Computed values

formula & symmetry & theory & result \\
\hline
Pt2CuAl & P4/mmm & MACE-MPA-0 (machine-learned potential) & cell volume (Z = 1) 56.36 Å³ \\
rhombohedral Cu$_3$VS$_3$Te & R3m & DFT-r2SCAN & unit-cell volume (hexagonal axes) 500.0 Å³; number of formula units Z 3; volume per atom 20.83 Å³ \\
orthorhombic titanium zinc oxide (Ti$_3$ZnO) & Cmcm & DFT-r2SCAN & cell volume (20 atoms) 267.8 Å³ \\
tetragonal Ba$_4$OF$_6$ & P4$_2$/nmc & r2SCAN+rVV10 & unit cell volume (Z = 2) 466.4 Å³; volume per atom 21.20 Å³ \\
Li4SnSiP4 & Amm2 & DFT-PBE & unit-cell volume 370.7 Å³; number of formula units Z 2 \\
tetragonal SrCa$_2$LaNi intermetallic & P4/mmm & DFT-r2SCAN & unit cell volume 182.3 Å³; number of formula units Z 1 \\
monoclinic ordered InSe$_{0.5}$S$_{0.5}$ & Cm & PBE+D3(BJ) & volume of the conventional unit cell 666.1 Å³; number of atoms in the cell 24 \\
orthorhombic beryllium cadmium selenide (BeCdSe$_2$) & Pmc2$_1$ & PET-OMat-S (machine-learned potential) & unit cell volume 183.3 Å³; number of atoms in the cell 8; volume per atom 22.91 Å³ \\